Task: estimate the r²SCAN result for 2H-AgInO2 (P63/mmc).
Answer: bulk over shear modulus 3.98, longitudinal sound speed 4.87 km/s, transverse sound speed 2.11 km/s, mean sound speed 2.39 km/s, Debye temperature 290 K and minimum lattice thermal conductivity 0.84 W/(m K)